Calculated properties

[r2SCAN meta-GGA] Am1 Ba1 Cu1 S3 [Cmcm]: DOS(E_F) (with SOC) = 0.58 per eV per atom
[r²SCAN+rVV10] Ba3 Li4 Sb4 [Immm]: DOS(E_F) (with SOC) = 0.08 per eV per atom
[r2SCAN meta-GGA] Au1 Fe1 N1 Ni2 [P4/mmm]: DOS(E_F) (with SOC) = 0.59 per eV per atom
[r2SCAN meta-GGA] Au1 Si1 Y1 [Pmmm]: DOS(E_F) (with SOC) = 0.38 per eV per atom
[r2SCAN meta-GGA] O6 Rb2 Rh1 Tl2 [C2/m]: DOS(E_F) (with SOC) = 0.30 per eV per atom
[r2SCAN meta-GGA] Si2 Ta2 W1 [P4/mbm]: DOS(E_F) (with SOC) = 0.48 per eV per atom, cohesive energy with SOC = 6.83 eV atom⁻¹
[r2SCAN meta-GGA] Cu2 In1 Th1 [P63/mmc]: DOS(E_F) (with SOC) = 0.56 per eV per atom
[r2SCAN meta-GGA] Ti4FeSb2 [I4/mcm]: DOS(E_F) (with SOC) = 0.56 per eV per atom
[r2SCAN meta-GGA] Ru2Pt [P-3m1]: DOS(E_F) (with SOC) = 0.97 per eV per atom, cohesive energy with SOC = 5.76 eV atom⁻¹
[r2SCAN meta-GGA] Al1 Pt1 Th1 [P-62m]: DOS(E_F) (with SOC) = 0.26 per eV per atom
[r2SCAN meta-GGA] Cu2 Pt1 Si1 [Imm2]: DOS(E_F) (with SOC) = 0.38 per eV per atom, cohesive energy with SOC = 4.65 eV atom⁻¹
[r²SCAN+rVV10] Ag1 Ca1 Sn1 Te3 [P21/m]: DOS(E_F) (with SOC) = 0.47 per eV per atom
[r²SCAN+rVV10] Au1 Sn1 Te1 [Pmn21]: DOS(E_F) (with SOC) = 0.44 per eV per atom
[r2SCAN meta-GGA] LaIrSi2 [R-3m]: DOS(E_F) (with SOC) = 0.36 per eV per atom, cohesive energy with SOC = 5.87 eV atom⁻¹
[r2SCAN meta-GGA] Au3 Ir1 Y4 [P4/mmm]: DOS(E_F) (with SOC) = 0.58 per eV per atom
[r2SCAN meta-GGA] Ca6Ag2Sn7 [C2/m]: DOS(E_F) (with SOC) = 0.27 per eV per atom